Computed values

Formula & Space group & Case & Theory & Remark & Result \\
\hline
Ni$_4$Ti$_3$Ge$_4$ & No. 71 & at 9 GPa & SCAN+rVV10 & doubtful: the average over energy may be far from the value at the Fermi level itself, and can even change the other way & N(E) within ~0.4 eV of E$_F$ 0.510 states/eV per atom \\
Sb2(HPO3)3 & P-1 & - & r2SCAN shifted to the HSE06 gap & - & RI at 589 nm (vibration direction 30° from a) 1.72; principal refractive index at 589 nm (axis inclined 46° to c) 1.78; index of refraction at 40° to the b-axis for a wavelength of 589 nm 1.80 \\